Simulation summary

Q: What does r²SCAN give for monoclinic Ag2PO3F (space group C2/c, monoclinic)?
A: The energy above hull (E_hull) is 4 meV per atom, the atomization energy per atom is 4.23 eV atom⁻¹ and the volumetric mass density is 5.54 g/cc.